Calculated properties

compound  space group  method  remark  result  measured
Tl2BaSn2Se4  C2/m  r²SCAN+rVV10  -  formation energy from the elements -0.84 eV/atom  -
MgVO(AsO$_4$)  P2$_1$2$_1$2$_1$, #19  DFT (r2SCAN)  -  splitting between the top valence band and the next same-spin band 0.00 eV  -
ZnTe  P6$_4$22, #181  r²SCANh  -  computed bandgap 1.55 eV  ZnTe (F-43m): band gap = 2.26 eV (bulk)
RbAgNpSe$_3$  Cmcm, #63  r²SCAN+rVV10  -  formation energy from the elements -1.32 eV/atom  -
Fr$_2$CdH$_4$  I4/mmm, #139  r²SCAN+SOC  -  average volume per atom 21.4 Å^3/atom  -
Mg$_4$NiGa  C2/c, #15  DFT (r2SCAN)  -  unscreened Drude ħω_p 4.54 eV; lowest of the three principal unscreened plasma energies 4.12 eV; lowest plasmon frequency 11.93 eV; −ε$_1$/ε$_2$ at 633 nm 0.69; opaque-surface solar absorptance α$_{sol}$ 26 %; visible light transmittance of a 10 nm film 19 %  -
InGa$_2$Al$_2$As$_5$  I$\bar{4}$m2, #119  GFN1-xTB (tight binding)  without LO-TO splitting  highest-frequency Γ mode without LO–TO splitting 340 cm-1  -
Ca$_3$Al$_2$Si$_2$  Immm, #71  r²SCAN with the coupling to phonons  -  Sommerfeld constant γ from r2SCAN 4.91 mJ/(mol K²)  -
C$_8$H$_{18}$N$_4$O$_6$  P2$_1$/c, #14  r²SCAN+rVV10 shifted to the HSE06 gap  -  lowest photon energy with direct absorption coefficient α$_{dir}$ ≥ 1 μm⁻¹ 5.24 eV; computed energy difference ΔE (absorption onset minus band gap) 0.68 eV; lowest photon energy with direct absorption coefficient α$_{dir}$ ≥ 10 μm⁻¹ 6.64 eV; direct absorption coefficient at 589 nm 0.00 per μm; ideal solar cell efficiency η (thickness L = 0.5 μm, direct absorption) 0.0 %  -
CsPbBrCl$_2$  P4/mbm, #127  r²SCAN+rVV10  -  electron effective mass in the ab plane 1.2 m_0; electron effective mass along the c axis 0.10 m_0  -
Chevrel-phase YbMo$_6$S$_8$  -  DFT (r2SCAN)  -  interband ε$_2$ at 3 eV 13; interband ε$_2$ at 5 eV 11  -
Mn$_5$CrO$_{12}$  C2/m, #12  r²SCAN+U+rVV10  -  E$_{VBM}$ − E$_{VBM}$(opposite spin) 0.52 eV; energy separation between the spin-up and spin-down conduction band minima 1.59 eV  -